1. Mg3Zn3Ga (space group C2/m): r²SCAN partial DOS of Zn 3d states at E_F per eV and Zn atom 0.006, partial DOS of Ga 4s states at E_F per eV and Ga atom 0.057, partial DOS of Ga 4p states at E_F per eV and Ga atom 0.44
2. Sc3AgIn2 (space group P4/mmm): PBEsol ΔE_f -0.44 eV/atom